Sr4Sb4Bi3P in I4mm by PBEsol → volume of the unit cell (24 atoms) 799.7 Å³
In<sub>2</sub>GaNAs<sub>2</sub> in P3m1, #156 by PET-MAD-S 1.6 (machine-learned potential) → volume of the unit cell (12 atoms) 265.3 Å³, volume per atom 22.11 Å³